r2SCAN shifted to the HSE06 gap + spin-orbit coupling predicts that NaGaUO₅ (space group C2/c) has an onset of direct absorption at 1 per μm of 3.66 eV, a theoretical onset above band gap of 0.11 eV, an onset of direct absorption at 10 per μm of 4.56 eV, a direct absorption at 589 nm of 0.00 per μm and an efficiency of an ideal solar cell 0.5 μm thick by direct absorption of 0.7 %.
r2SCAN shifted to the HSE06 gap gives LiLaTiO₄ (space group P4/nmm) an onset of direct absorption at 1 per μm of 4.20 eV, a theoretical onset above band gap of 0.17 eV, an onset of direct absorption at 10 per μm of 5.11 eV, a direct absorption at 589 nm of 0.00 per μm and an efficiency of an ideal solar cell 0.5 μm thick by direct absorption of 0.0 %.
r2SCAN shifted to the HSE06 gap predicts that Cs2Zr(AsO4)2 (space group P-3) has an onset of direct absorption at 1 per μm of 6.27 eV, a theoretical onset above band gap of 0.18 eV, an onset of direct absorption at 10 per μm of 6.72 eV, a direct absorption at 589 nm of 0.00 per μm and an efficiency of an ideal solar cell 0.5 μm thick by direct absorption of 0.0 %.
r2SCAN shifted to the HSE06 gap predicts that cesium difluorophosphate (space group Pnma) has an onset of direct absorption at 1 per μm of 7.99 eV, a theoretical onset above band gap of 0.74 eV, an onset of direct absorption at 10 per μm of 9.25 eV, a direct absorption at 589 nm of 0.00 per μm and an efficiency of an ideal solar cell 0.5 μm thick by direct absorption of 0.0 %.
r2SCAN+rVV10 shifted to the HSE06 gap predicts that CaMg₂I₆ (space group C2/m) has an onset of direct absorption at 1 per μm of 4.59 eV, a theoretical onset above band gap of 0.11 eV, an onset of direct absorption at 10 per μm of 5.13 eV, a direct absorption at 589 nm of 0.00 per μm and an efficiency of an ideal solar cell 0.5 μm thick by direct absorption of 0.0 %.
r2SCAN+rVV10 shifted to the HSE06 gap predicts that C₄H₁₀N₄Na₂O₇ (space group P1̄) has an onset of direct absorption at 1 per μm of 4.35 eV, a theoretical onset above band gap of 0.01 eV, an onset of direct absorption at 10 per μm of 4.38 eV, a direct absorption at 589 nm of 0.00 per μm and an efficiency of an ideal solar cell 0.5 μm thick by direct absorption of 0.0 %.
r2SCAN shifted to the HSE06 gap gives RbNa₂CrH₆ (space group Pnnm) an onset of direct absorption at 1 per μm of 4.42 eV, a theoretical onset above band gap of 0.42 eV, an onset of direct absorption at 10 per μm of 5.04 eV, a direct absorption at 589 nm of 0.00 per μm and an efficiency of an ideal solar cell 0.5 μm thick by direct absorption of 0.0 %.
r2SCAN+rVV10 shifted to the HSE06 gap predicts that alpha-vanadium pentoxide has an onset of direct absorption at 1 per μm of 3.80 eV, a theoretical onset above band gap of 0.53 eV, an onset of direct absorption at 10 per μm of 3.92 eV, a direct absorption at 589 nm of 0.00 per μm and an efficiency of an ideal solar cell 0.5 μm thick by direct absorption of 0.3 %.